r2SCAN+U+rVV10 gives PbFe6(SO4)4(OH)12 [R-3m] (remark: the magnetic order is undecided) a net moment of 0.00 μB per atom.